| Formula | Space group | System | Method | Onset temperature of the first change in average crystal symmetry in MD heating runs using a universal machine-learning potential [K] |
|---|---|---|---|---|
| TlNbWO6 | Ima2 | temperature: 1200 | PET-MAD, by heating in classical dynamics | 788 |